First-principles data

compound	symmetry	system	functional	remark	result
MgZn2O3	I-4m2	-	MACE-MPA-0 (machine-learned potential)	-	heat of formation -2.0 eV atom⁻¹
GdBiO4	C2/c	for T = 300 K	DFT (r2SCAN)	-	κph 4.5 W/m-K; lattice contribution to thermal conductivity in the isotopically pure limit 4.5 W/m-K; lattice thermal conductivity at a crystallite size of 100 nm 3.1 W/m-K; lattice thermal diffusivity 1.8 mm²/s; isochoric volumetric heat capacity 2.46 MJ/(m³ K); heat-capacity-weighted relative anharmonic linewidth (% of phonon frequency) 2.5
Co3Sn5Ge	C2/m	-	DFT (r2SCAN)	-	resistivity–mean free path product along the worst axis 41.9 ×10⁻¹⁶ Ω m²; spin polarisation of the current 98 %
(101)-oriented Eu5Sn3H surface	I4/mcm	half a layer of Eu termination above half a layer of SnH, half a layer of Eu, Sn and Eu	DFT (r2SCAN)	-	direction-averaged surface stress (tensile positive) 0.1 N/m
R-3c Al6Ge5(10-11) on I-42d AgInTe2(110)	-	-	r2SCAN+rVV10	-	shortest nearest-neighbor distance across the interface 2.56 Å
TiPo	P63/mmc	-	DFT (r2SCAN)	-	net spin moment 0.0 Bohr magnetons per atom
W4O10(PO4)	P212121	-	r2SCAN+U	-	spin polarisation of the current 95 %
Cs3RhO3	Cmcm	-	r2SCAN+rVV10	-	vibrational free energy at 50 K 36 meV/atom; vibrational free energy at 100 K 29 meV/atom; vibrational free energy at 200 K 4 meV/atom; vibrational free energy at 298 K -32 meV/atom; vibrational free energy at 600 K -181 meV/atom; vibrational free energy at 1000 K -438 meV/atom
Dy3GaO6	Cmc21	-	r2SCAN+rVV10	-	heat of formation -3.5 eV atom⁻¹
CrWOs6	P-3m1	-	DFT (r2SCAN)	-	volume 14 Å^3/atom
P-4m2 HgCdTe2(100) [zincblende (110)] deposited on P63mc CuI(10-10)	-	-	r2SCAN+rVV10 with HSE06 band edges	-	VBM of HgCdTe2 relative to CuI 0.12 eV; CBM of HgCdTe2 relative to CuI -2.05 eV
AuInP2	C2/m	-	DFT (r2SCAN)	-	ε1 at 633 nm 0.20; imaginary part of the dielectric function at 633 nm 21
K2LiBe2F7	P-421m	-	DFT (r2SCAN)	-	dNN(Be–F) 1.52 Å; dNN(Li–F) 1.88 Å; dNN(K–F) 2.61 Å
BaCaZn	I4mm	-	DFT (r2SCAN)	-	resistivity ρ at 300 K 52 micro-ohm cm
Ca2LaScSe4	P2/m	-	r2SCAN+rVV10	metallic, and in good metals electrons carry most of the heat	ratio of bulk to shear moduli (K/G) 1.64; speed of longitudinal sound waves 4.97 km s⁻¹; transverse sound velocity 2.88 km s⁻¹; average sound speed v_avg 3.20 km s⁻¹; characteristic Debye temperature Θ 326 K; minimum lattice thermal conductivity 0.70 W/m-K
MgZr5Ru6	Immm	-	DFT (r2SCAN)	-	K0 185 GPa
CoPt4Cu2	Cmmm	-	DFT (r2SCAN)	-	resistivity–mean free path product along the worst axis 18.9 ×10⁻¹⁶ Ω m²; spin polarisation of the current 19 %
Mg2HgSe3	Cc	-	hybrid DFT (HSE06)	-	ε_inf 5.40; refractive index 2.32; Δn 0.032; reflectance in the transparent region below the gap 0.159; electronic polarisability 22.9 Å³ per formula unit
In4Bi	P-3m1	+1.6% [1-100] uniaxial strain	DFT-PBEsol	without LO-TO splitting	highest-frequency Γ mode without LO–TO splitting 116 cm-1
MgHgZn2S4	I-42m	n-type conduction	HSE06+SOC	-	(PF/τ)_max (300 K) 1.9 ×10¹⁰ W/(m K² s); (PF/τ)_max (600 K) 5.1 ×10¹⁰ W/(m K² s); (PF/τ)_max (900 K) 9.0 ×10¹⁰ W/(m K² s)
K3Sc3PaS8	R-3m	-	r2SCAN+rVV10	-	ΔE_hull 21 meV/atom; cohesive energy Ec 5.14 eV atom⁻¹; calculated density 3.29 g/cc; formation energy with SOC -2.012 eV atom⁻¹
film of La on AlP(110)	-	-	DFT (r2SCAN)	-	interfacial energy -2.48 J m-2
SrIrZnCd	Cm	-	hybrid DFT (HSE06)	-	volume 25 Å^3/atom
LaPd2Zn2	I4/mmm	-	DFT (r2SCAN)	-	K0 97 GPa